Simulation summary

r2SCAN+rVV10 gives P63/m LaBr3(11-20) on Pmn21 Te2SO7(010) a work of separation of 0.0981 J/m2, a shortest nearest-neighbor distance across the interface of 2.51 Å and an interface dipole (ID) of 0.306 eV. r2SCAN+rVV10 gives NdSe (100) deposited on TaSi2 (0001) a work of separation of 2.18 J/m2, a shortest nearest-neighbor distance across the interface of 2.79 Å and a contact potential difference Φ(film) − Φ(substrate) of -1.68 eV. r2SCAN+rVV10 gives ZrRu (100) deposited on Ti3AlC (100) a work of separation of 4.41 J/m2, a shortest nearest-neighbor distance across the interface of 2.32 Å and a contact potential difference Φ(film) − Φ(substrate) of 0.273 eV. r2SCAN+rVV10 predicts that AlAs (110) deposited on Nd2S3 (101) has a work of separation of 0.78 J/m2, a shortest nearest-neighbor distance across the interface of 2.30 Å and an interface dipole (ID) of 0.80 eV. r2SCAN+rVV10 predicts that La2O2Te (103) deposited on CsN3 (112) has a work of separation of 0.52 J/m2, a shortest nearest-neighbor distance across the interface of 2.70 Å and an interface dipole (ID) of 1.64 eV. r2SCAN+rVV10 predicts that SrTiO3 (100) deposited on TiO2 (112) (I41/amd) has a work of separation of 0.934 J/m2, a shortest nearest-neighbor distance across the interface of 2.12 Å and an interface dipole (ID) of 0.446 eV. r2SCAN+rVV10 gives CoSn2 (101) deposited on SiC (110) (F-43m) (remark: this method failed a lab check: work of separation) a work of separation of 2.71 J/m2. r2SCAN+rVV10 gives Fm-3m BaTe(100) on Pnma GeS(001) a work of separation of 0.345 J/m2, a shortest nearest-neighbor distance across the interface of 3.29 Å and an interface dipole (ID) of -0.407 eV. r2SCAN+rVV10 gives Ga2AsP (112) [zincblende (110)] deposited on ZnGeP2 (110), fit 3 a work of separation of 1.94 J/m2, a distance between the closest film and substrate atoms of 2.32 Å and an interfacial dipole step Δ_dip of -0.13 eV. r2SCAN+rVV10 gives bilayer TcO3F a work of separation of 0.276 J/m2, a shear stiffness Ks of 44.6 GPa/nm and an interlayer gap between outermost atomic planes of 1.07 Å. r2SCAN+rVV10 predicts that BaCu2O2 (001) deposited on c-BN (100) has a work of separation of 2.38 J/m2, a shortest nearest-neighbor distance across the interface of 1.39 Å and an interface dipole (ID) of -2.36 eV. r2SCAN+rVV10 gives SnWO4 (010) deposited on LaGaO3 (110) a work of separation of 1.04 J/m2, a shortest nearest-neighbor distance across the interface of 2.25 Å and an interface dipole (ID) of 0.225 eV. r2SCAN+rVV10 gives Ni3Sn4 (20-1) deposited on TlBiS2 (0001) (remark: this method failed a lab check: work of separation) a work of separation of 0.64 J/m2. r2SCAN+rVV10 gives Fm-3m Co2FeSi(100) on C2/m Al2O3(100) (remark: this method failed a lab check: work of separation) a work of separation of 1.72 J/m2. r2SCAN+rVV10 gives Mo (110) deposited on YCuO2 (10-10) (remark: this method failed a lab check: work of separation) a work of separation of 1.68 J/m2. r2SCAN+rVV10 gives SrTiO3 (110) deposited on Pb2ZrTiO6 (110) [perovskite (100)] a work of separation of 1.32 J/m2, a shortest nearest-neighbor distance across the interface of 1.96 Å and an interface dipole (ID) of -0.70 eV. r2SCAN+rVV10 predicts that TbHg (100) deposited on Ca2ZnN2 (001) (remark: this method failed a lab check: work of separation) has a work of separation of 2.37 J/m2. r2SCAN+rVV10 predicts that Cd (0001) bonded to TiC (001) (rock salt type) has a work of separation of 1.14 J/m2, a Wad (capped at 2γ_metal) of 0.92 J/m2, a Young contact angle θY of 0 deg and an interfacial spacing d of 2.66 Å. r2SCAN+rVV10 predicts that tetragonal YSi2 (001) deposited on BaPd (010) has a work of separation of 1.45 J/m2, a shortest nearest-neighbor distance across the interface of 2.34 Å and a contact potential difference Φ(film) − Φ(substrate) of 2.41 eV. r2SCAN+rVV10 gives FeNi (101) deposited on Mg (0001) a work of separation of 2.66 J/m2, a shortest nearest-neighbor distance across the interface of 2.51 Å and a contact potential difference Φ(film) − Φ(substrate) of 1.20 eV. r2SCAN+rVV10 predicts that Fd-3m Ca2Ta2O7(100) on P21/c TaON(100) has a work of separation of 1.40 J/m2, a shortest nearest-neighbor distance across the interface of 1.88 Å and an interface dipole (ID) of 0.138 eV. r2SCAN+rVV10 predicts that NiGe (001) deposited on Si3Ge (210) [diamond structure (310)] (remark: this method failed a lab check: work of separation) has a work of separation of 2.20 J/m2. r2SCAN+rVV10 predicts that Al (111) deposited on Ru (0001), fit 2 has a work of separation of 5.10 J/m2, a shortest nearest-neighbor distance across the interface of 2.60 Å and a contact potential difference Φ(film) − Φ(substrate) of -1.01 eV. r2SCAN+rVV10 gives LaCu2 (0001) deposited on Pt3Ge (101) a work of separation of 3.24 J/m2, a shortest nearest-neighbor distance across the interface of 2.82 Å and a contact potential difference Φ(film) − Φ(substrate) of -2.57 eV. r2SCAN+rVV10 gives InGaN2 (100) [wurtzite (11-20)] deposited on B6P (01-12) a work of separation of 3.56 J/m2, a shortest nearest-neighbor distance across the interface of 1.52 Å and an interface dipole (ID) of -0.36 eV. r2SCAN+rVV10 predicts that tetragonal ZrO2 (001) deposited on Sr2B2O5 (101), fit 3 has a work of separation of 0.877 J/m2, a shortest nearest-neighbor distance across the interface of 2.00 Å and an interface dipole (ID) of 2.14 eV. r2SCAN+rVV10 gives hexagonal CdSe (0001)A deposited on Ca2AsI (0001) a work of separation of 0.683 J/m2, a shortest nearest-neighbor distance across the interface of 2.83 Å and an interface dipole (ID) of -0.412 eV. r2SCAN+rVV10 gives Pnma HfSi(110) on Ia-3 Gd2O3(110) (remark: this method failed a lab check: work of separation) a work of separation of 1.79 J/m2. r2SCAN+rVV10 gives Th (100) deposited on HgI2 (001) (remark: this method failed a lab check: work of separation) a work of separation of 1.97 J/m2. r2SCAN+rVV10 gives Hf (10-10) deposited on Lu2Ti2O7 (100) (remark: this method failed a lab check: work of separation) a work of separation of 2.52 J/m2. r2SCAN+rVV10 gives ScNbO4 (010) deposited on MgSiN2 (010) a work of separation of 2.82 J/m2, a shortest nearest-neighbor distance across the interface of 1.68 Å and an interface dipole (ID) of 1.07 eV. r2SCAN+rVV10 predicts that I41/a SrZnF4(112) on R-3m RbLuO2(10-14) has a work of separation of 0.772 J/m2, a shortest nearest-neighbor distance across the interface of 2.23 Å and an interface dipole (ID) of 0.0483 eV.